Crystal & Symmetry & System & Theory & Remark & Density of states within about 0.2 eV of the Fermi energy [states/eV per atom] \\
\hline
tetragonal In₄GeS₃ & I4/mmm & - & MS-PBEl & - & 0.256 \\
CoAu5Al2Bi2 & P3m1 & on the lattice of CoAu5In2Bi2 & mBEEF & doubtful & 0.428 \\